We ran DFT-LDA on WMo2CrN4 (P-3m1) and found that its volume of the unit cell (8 atoms) is 74.34 Å³ and its volume per atom is 9.293 Å³.
When InCl (Cmcm) is calculated with rev-vdW-DF2, the unit-cell volume (Z = 4) is 233.1 Å³.
When Sc4RuNi2Zn (R-3m) is calculated with HSEsol, the unit-cell volume (hexagonal axes) is 387.0 Å³ and the number of atoms in the cell is 24.
When Hf9V11Si10 (Pmm2) is calculated with r2SCAN meta-GGA, the cell volume V (30 atoms) is 467.1 Å³ and the volume per atom is 15.57 Å³.